Simulation summary

* Cu2GeTe3 (Fdd2, orthorhombic): r²SCAN+rVV10 cell volume (96 atoms) 2532 Å³, volume per atom 26.38 Å³
* CaNa2O12P4 (P4/nbm, tetragonal): r2SCAN volume of the conventional unit cell 460.6 Å³, number of formula units Z 2
* BaMg4 (I4/mmm, tetragonal): PBE volume of the unit cell (Z = 2) 326.9 Å³
* Ge7Os3 (Im-3m, cubic): r2SCAN unit cell volume (40 atoms) 664.8 Å³